Calculated properties

r2SCAN+rVV10 run on GeSbS [C2/m, #12] finished: interband ε2 (0.5 eV) = 12, interband ε2 (0.75 eV) = 5.1, interband ε2 (1 eV) = 3.6, interband ε2 (1.25 eV) = 3.5, interband ε2 (1.5 eV) = 3.5, interband ε2 (2 eV) = 5.1
r²SCAN run on NbPt9In2 [P4/mmm, #123] finished: interband ε2 (0.5 eV) = 24, interband ε2 (0.75 eV) = 38, interband ε2 (1 eV) = 41, interband ε2 (1.25 eV) = 37, interband ε2 (1.5 eV) = 42, interband ε2 (2 eV) = 44